Simulation summary

Compound; Space group; Theory; Remark; net magnetic moment [μB per formula unit]
Sc7PtSb3Te3; R3; DFT-r2SCAN; -; 1.86
MnRhBe2; Fm-3m; DFT-r2SCAN; -; 3.34
GaSi5; P-6m2; DFT-r2SCAN; -; 0.00
Co2AlSi; Fm-3m; DFT-HSE06; -; 1.45
LiTm2AsS2; P63/mmc; DFT-r2SCAN; 4f moments left out; 0.00
LiNiVO4 (lithium nickel vanadate); P4322; r2SCAN+U; the magnetic order is undecided; 2.00
ZnBe2N2; Cmc21; DFT-r2SCAN; -; 0.00
Mn5Si3-type Y5Si3; -; DFT-PBE; -; 0.00
VSe (vanadium(II) selenide); Cmcm; mBEEF; -; 0.00
KLaRu2O6; P4/mmm; DFT-r2SCAN; another spin order may be lower; 4.03
CaBi6S4; P-3m1; DFT-r2SCAN; -; 0.00
CsRuIr2As3; F222; DFT-r2SCAN; -; 0.00
NaNiZrO4; Imma; PBE+U; another spin order may be lower; 1.00
BaLaFeAsO6; Cm; PBEsol+SOC; another spin order may be lower; 4.0
Tc2Al; I4/mmm; DFT-r2SCAN; -; 0.00
Mn3C (trimanganese carbide); P6322; DFT-r2SCAN; -; 0.00
KIrF6 (potassium hexafluoroiridate(V)); R-3m; HISS; another spin order may be lower; 2.0
SrMg3Pt3Sn2; Cmcm; DFT-PBE; -; 0.00
Mo3Ge2; P4132; DFT-r2SCAN; -; 0.00
ScVNb2O8; C222; DFT-PBEsol; another spin order may be lower; 1.71
HgSc2S4; Fd-3m; DFT-r2SCAN; -; 0.00
Ni2CuAg; F-43m; DFT-PBEsol; -; 0.38
Ni12Cu3Zn; P4/mmm; DFT-r2SCAN; -; 6.50
Mn2VO6; P21; r2SCAN+U; the magnetic order is undecided; 7.00